trigonal MnVP<sub>2</sub> (space group P-3m1) was studied in r²SCAN (remark: other calculations of this phase find no net moment), where its total magnetic moment equals 1.73 μB/formula unit.

orthorhombic silver tetrathiophosphate (space group Pmn2<sub>1</sub>) was studied in r²SCAN+rVV10, where its total magnetic moment equals 0.00 μB/formula unit.

monoclinic AgSb<sub>2</sub>O<sub>6</sub> (space group C2/m) was studied in r²SCAN, where its total magnetic moment equals 0.00 μB/formula unit.

C8H24FeN2Se10Sn4 (space group I-4) was studied in r²SCAN+rVV10, where its total magnetic moment equals 4.00 μB/formula unit.

Within r²SCAN, hexagonal SrFe<sub>2</sub>Ni<sub>3</sub> (space group P6/mmm) is found to have a total magnetic moment of 7.43 μB/formula unit.

Within DFT-LDA, HfMoZrWO8 (space group P2) (remark: another spin order may be lower) is found to have a total magnetic moment of 2.67 μB/formula unit.

tetragonal CaLa<sub>5</sub>In<sub>2</sub> (space group I4/mmm) was studied in GGA-PBEsol, where its total magnetic moment equals 0.00 μB/formula unit.

tetragonal MoFe<sub>2</sub>GaN (space group P4/mmm) was studied in r²SCAN, where its total magnetic moment equals 4.05 μB/formula unit.

hexagonal HfZr<sub>2</sub>O<sub>3</sub> (space group P-62m) was studied in r²SCAN, where its total magnetic moment equals 0.00 μB/formula unit.

Within r²SCAN+rVV10, monoclinic HgPt<sub>2</sub>I<sub>6</sub> (space group Pc) is found to have a total magnetic moment of 0.00 μB/formula unit.

trigonal Cs<sub>3</sub>RbMn<sub>2</sub>Br<sub>8</sub> (space group P-3m1) was studied in r²SCAN+U+rVV10, where its total magnetic moment equals 0.00 μB/formula unit.

Within r²SCAN, orthorhombic Nb<sub>6</sub>ZnC<sub>3</sub>Sb<sub>2</sub> (space group Cmcm) is found to have a total magnetic moment of 0.00 μB/formula unit.

HgAuTeCl (space group P21/m) was studied in r²SCAN+rVV10, where its total magnetic moment equals 0.00 μB/formula unit.

orthorhombic Ru<sub>3</sub>Co<sub>2</sub>Ni (space group Cmmm) was studied in GGA-PBEsol (remark: another spin order may be lower), where its total magnetic moment equals 1.98 μB/formula unit.

Within GGA-PBEsol, orthorhombic Ba<sub>2</sub>Co<sub>3</sub>IrAs<sub>4</sub> (space group C222) (remark: doubtful: it relaxed to a cell whose proportions differ from the given one's by over 8%; another spin order may be lower) is found to have a total magnetic moment of 0.85 μB/formula unit.

Within GGA-PBEsol, tetragonal tricobalt phosphide (space group I-4) is found to have a total magnetic moment of 2.63 μB/formula unit.

elpasolite K<sub>2</sub>NaCrF<sub>6</sub> was studied in BLYP, where its total magnetic moment equals 3.0 μB/formula unit.

tetragonal Li<sub>2</sub>Ta<sub>3</sub>Ir<sub>2</sub>Al (space group I-42d) was studied in GGA-PBE, where its total magnetic moment equals 0.00 μB/formula unit.

ReFePtNi (space group Pmmm) was studied in LDA (VWN) (remark: not the ground state), where its total magnetic moment equals 1.85 μB/formula unit.

Within optB86b-vdW+U, tetragonal Gd<sub>4</sub>BiSbO<sub>4</sub> (space group P4/mmm) (remark: another spin order may be lower) is found to have a total magnetic moment of 28.01 μB/formula unit.

half-Heusler HfIrAs (space group F-43m) was studied in r²SCAN+rVV10, where its total magnetic moment equals 0.00 μB/formula unit.

tetragonal InTiN<sub>2</sub> (space group P4/nmm) was studied in r²SCAN, where its total magnetic moment equals 0.00 μB/formula unit.

tetragonal Zr<sub>2</sub>TiGeO<sub>8</sub> (space group I-42m) was studied in r²SCAN, where its total magnetic moment equals 0.00 μB/formula unit.

Within r²SCAN, rhombohedral cesium iodate (space group R3m) is found to have a total magnetic moment of 0.00 μB/formula unit.

Within r²SCAN+U, rhombohedral Li<sub>3</sub>Fe<sub>5</sub>O<sub>12</sub> (space group R3) (remark: the magnetic order is undecided) is found to have a total magnetic moment of 3.25 μB/formula unit.

Within r²SCAN, rhombohedral sodium tantalum oxide (space group R-3) is found to have a total magnetic moment of 0.00 μB/formula unit.

Within r²SCAN, rhombohedral Ca<sub>2</sub>AgO<sub>2</sub>Cl (space group R-3m) is found to have a total magnetic moment of 0.00 μB/formula unit.

Within r²SCAN+rVV10, tetragonal silver hexachlororhenate (space group I4/m) is found to have a total magnetic moment of 0.00 μB/formula unit.

Within r²SCAN, trigonal Zr<sub>33</sub>Pd<sub>2</sub>Au<sub>10</sub>C<sub>30</sub> (space group P3) is found to have a total magnetic moment of 0.00 μB/formula unit.

trigonal BaGd<sub>2</sub>O<sub>3</sub> (space group P-3m1) was studied in r²SCAN (remark: not the ground state), where its total magnetic moment equals 14.05 μB/formula unit.

Within HSE, tetragonal ScTiN<sub>2</sub> (space group I4<sub>1</sub>/amd) is found to have a total magnetic moment of 0.1 μB/formula unit.

orthorhombic RbPtAs (space group Cmcm) was studied in r²SCAN, where its total magnetic moment equals 0.00 μB/formula unit.